Simulation summary

Ti3FeNaO8 (space group Cm) | G₀W₀@HSE06 | minimum spin-conserving direct band gap (HSE06+G0W0) 4.55 eV | CBM spin splitting ΔE_CBM (G₀W₀/HSE06) 0.00 eV | G₀W₀(HSE06) fundamental gap 4.47 eV | splitting between majority- and minority-spin valence band edges in HSE06-based G0W0 0.00 eV